Calculated properties

Calculations on BaCa2Zn2Ge2 [R-3m] with r2SCAN meta-GGA yield a ⟨V_Bader⟩(Ba) of 30.2 Å3, a ⟨V_Bader⟩(Ca) of 15.2 Å3, a ⟨V_Bader⟩(Zn) of 24.2 Å3 and a ⟨V_Bader⟩(Ge) of 33.0 Å3.
With r2SCAN meta-GGA, we obtain for tetragonal TaVIr2 [P4/mmm, tetragonal] a ⟨V_Bader⟩(Ta) of 12.4 Å3, a ⟨V_Bader⟩(V) of 9.5 Å3 and a ⟨V_Bader⟩(Ir) of 18.9 Å3.
With r2SCAN meta-GGA, we obtain for triclinic BaSiB2Se6 [P1, triclinic] a ⟨V_Bader⟩(Ba) of 28.1 Å3, a ⟨V_Bader⟩(Si) of 8.7 Å3, a ⟨V_Bader⟩(B) of 7.0 Å3 and a ⟨V_Bader⟩(Se) of 29.6 Å3.
With r2SCAN meta-GGA, we obtain for monoclinic CuSnF5 [C2/c, monoclinic] a ⟨V_Bader⟩(Cu) of 13.3 Å3, a ⟨V_Bader⟩(Sn) of 9.9 Å3 and a ⟨V_Bader⟩(F) of 16.0 Å3.
With r2SCAN+U+rVV10, we obtain for rhombohedral BaMnIn2I6 [R3, rhombohedral] a ⟨V_Bader⟩(Ba) of 29.3 Å3, a ⟨V_Bader⟩(Mn) of 13.8 Å3, a ⟨V_Bader⟩(In) of 34.6 Å3 and a ⟨V_Bader⟩(I) of 52.2 Å3.
Calculations on orthorhombic Hf6Zr3N [Cmc21, orthorhombic] with r2SCAN meta-GGA yield a ⟨V_Bader⟩(Hf) of 23.0 Å3, a ⟨V_Bader⟩(Zr) of 19.5 Å3 and a ⟨V_Bader⟩(N) of 11.5 Å3.
Calculations on beta-Li3CrF6 with r2SCAN+U yield a ⟨V_Bader⟩(Li) of 3.0 Å3, a ⟨V_Bader⟩(Cr) of 7.4 Å3 and a ⟨V_Bader⟩(F) of 14.1 Å3.
With r2SCAN meta-GGA, we obtain for C14 VBe2 [P63/mmc] a ⟨V_Bader⟩(V) of 11.7 Å3 and a ⟨V_Bader⟩(Be) of 7.6 Å3.
With r2SCAN meta-GGA, we obtain for trigonal Ti3VIr2 [P-3m1, trigonal] a ⟨V_Bader⟩(Ti) of 9.5 Å3, a ⟨V_Bader⟩(V) of 12.9 Å3 and a ⟨V_Bader⟩(Ir) of 23.6 Å3.
With r2SCAN meta-GGA, we obtain for hexagonal PuIrSn [P-62m, hexagonal] a ⟨V_Bader⟩(Pu) of 20.2 Å3, a ⟨V_Bader⟩(Ir) of 24.1 Å3 and a ⟨V_Bader⟩(Sn) of 20.1 Å3.
Calculations on monoclinic Ca3Pd2Au2 [C2/m, monoclinic] with r2SCAN meta-GGA yield a ⟨V_Bader⟩(Ca) of 14.0 Å3, a ⟨V_Bader⟩(Pd) of 26.2 Å3 and a ⟨V_Bader⟩(Au) of 30.5 Å3.
With r2SCAN meta-GGA, we obtain for orthorhombic ordered Mg1.5Zn0.5Sn [Ibam, orthorhombic] a ⟨V_Bader⟩(Mg) of 7.9 Å3, a ⟨V_Bader⟩(Zn) of 20.1 Å3 and a ⟨V_Bader⟩(Sn) of 46.1 Å3.
With r2SCAN meta-GGA, we obtain for rhombohedral ZrNb2V9 [R-3m, rhombohedral] a ⟨V_Bader⟩(Zr) of 15.1 Å3, a ⟨V_Bader⟩(Nb) of 18.2 Å3 and a ⟨V_Bader⟩(V) of 14.7 Å3.
Calculations on monoclinic BiZnO2F [P21/m, monoclinic] with r2SCAN+rVV10 yield a ⟨V_Bader⟩(Bi) of 20.8 Å3, a ⟨V_Bader⟩(Zn) of 9.9 Å3, a ⟨V_Bader⟩(O) of 13.0 Å3 and a ⟨V_Bader⟩(F) of 14.9 Å3.
Calculations on CaCuGa2Al [I-4m2] with r2SCAN meta-GGA yield a ⟨V_Bader⟩(Ca) of 14.0 Å3, a ⟨V_Bader⟩(Cu) of 17.6 Å3, a ⟨V_Bader⟩(Ga) of 24.6 Å3 and a ⟨V_Bader⟩(Al) of 10.8 Å3.
Calculations on In2AsSe [P4/mmm] with r2SCAN meta-GGA yield a ⟨V_Bader⟩(In) of 19.8 Å3, a ⟨V_Bader⟩(As) of 27.7 Å3 and a ⟨V_Bader⟩(Se) of 27.6 Å3.
With r2SCAN meta-GGA, we obtain for tetragonal ScMg3Pd4 [P4/mmm, tetragonal] a ⟨V_Bader⟩(Sc) of 10.4 Å3, a ⟨V_Bader⟩(Mg) of 5.6 Å3 and a ⟨V_Bader⟩(Pd) of 25.7 Å3.
Calculations on orthorhombic La2Pt4Ga3 [Cmce, orthorhombic] with r2SCAN meta-GGA yield a ⟨V_Bader⟩(La) of 19.9 Å3, a ⟨V_Bader⟩(Pt) of 22.8 Å3 and a ⟨V_Bader⟩(Ga) of 13.6 Å3.
With r2SCAN meta-GGA, we obtain for Y3SbO7 [P-1] a ⟨V_Bader⟩(Y) of 12.5 Å3, a ⟨V_Bader⟩(Sb) of 9.1 Å3 and a ⟨V_Bader⟩(O) of 14.2 Å3.
With r2SCAN+rVV10, we obtain for orthorhombic Bi2SnSe4 [Cmcm, orthorhombic] a ⟨V_Bader⟩(Bi) of 23.5 Å3, a ⟨V_Bader⟩(Sn) of 25.3 Å3 and a ⟨V_Bader⟩(Se) of 32.0 Å3.
With r2SCAN meta-GGA, we obtain for tetragonal ordered Ba0.1Sr0.4Ca0.5 [P4/mmm, tetragonal] a ⟨V_Bader⟩(Ba) of 45.7 Å3, a ⟨V_Bader⟩(Sr) of 36.0 Å3 and a ⟨V_Bader⟩(Ca) of 63.3 Å3.
With r2SCAN meta-GGA, we obtain for monoclinic LaGeO3Cl [C2/m, monoclinic] a ⟨V_Bader⟩(La) of 19.4 Å3, a ⟨V_Bader⟩(Ge) of 6.5 Å3, a ⟨V_Bader⟩(O) of 13.7 Å3 and a ⟨V_Bader⟩(Cl) of 29.9 Å3.
With r2SCAN meta-GGA, we obtain for tetragonal Y3Ge [P42/n, tetragonal] a ⟨V_Bader⟩(Y) of 24.5 Å3 and a ⟨V_Bader⟩(Ge) of 37.3 Å3.
With r2SCAN meta-GGA, we obtain for orthorhombic LiZn(CO3)(OH) [Pmn21, orthorhombic] a ⟨V_Bader⟩(Li) of 3.1 Å3, a ⟨V_Bader⟩(Zn) of 10.6 Å3, a ⟨V_Bader⟩(H) of 1.8 Å3, a ⟨V_Bader⟩(C) of 3.2 Å3 and a ⟨V_Bader⟩(O) of 16.1 Å3.
Calculations on monoclinic LiAc2PtO6 [P21/c, monoclinic] with r2SCAN meta-GGA yield a ⟨V_Bader⟩(Li) of 2.8 Å3, a ⟨V_Bader⟩(Pt) of 11.1 Å3, a ⟨V_Bader⟩(Ac) of 20.1 Å3 and a ⟨V_Bader⟩(O) of 12.2 Å3.
Calculations on tetragonal V5Mo4Ni [P4/mmm, tetragonal] with r2SCAN meta-GGA yield a ⟨V_Bader⟩(V) of 10.7 Å3, a ⟨V_Bader⟩(Mo) of 17.7 Å3 and a ⟨V_Bader⟩(Ni) of 14.9 Å3.
With r2SCAN+U, we obtain for orthorhombic CsCuNiF5 [Imma, orthorhombic] a ⟨V_Bader⟩(Cs) of 33.6 Å3, a ⟨V_Bader⟩(Cu) of 11.9 Å3, a ⟨V_Bader⟩(Ni) of 8.7 Å3 and a ⟨V_Bader⟩(F) of 13.9 Å3.
Calculations on monoclinic K2Cu2HgBr6 [C2/m, monoclinic] with r2SCAN+rVV10 yield a ⟨V_Bader⟩(K) of 23.5 Å3, a ⟨V_Bader⟩(Cu) of 16.1 Å3, a ⟨V_Bader⟩(Hg) of 22.1 Å3 and a ⟨V_Bader⟩(Br) of 37.6 Å3.
Calculations on monoclinic Ca8Mg2Pt [C2/m, monoclinic] with r2SCAN meta-GGA yield a ⟨V_Bader⟩(Ca) of 20.8 Å3, a ⟨V_Bader⟩(Mg) of 72.3 Å3 and a ⟨V_Bader⟩(Pt) of 64.3 Å3.
Calculations on tetragonal Ta3S2 [I4/mmm, tetragonal] with r2SCAN+rVV10 yield a ⟨V_Bader⟩(Ta) of 15.2 Å3 and a ⟨V_Bader⟩(S) of 20.4 Å3.
With r2SCAN+rVV10, we obtain for tetragonal NH4TlCl4 [I41/a, tetragonal] a ⟨V_Bader⟩(Tl) of 20.3 Å3, a ⟨V_Bader⟩(N) of 14.8 Å3, a ⟨V_Bader⟩(H) of 2.9 Å3 and a ⟨V_Bader⟩(Cl) of 33.0 Å3.
Calculations on Sr2Au6Sn3 [P-62m] with r2SCAN meta-GGA yield a ⟨V_Bader⟩(Sr) of 20.1 Å3, a ⟨V_Bader⟩(Au) of 27.3 Å3 and a ⟨V_Bader⟩(Sn) of 22.9 Å3.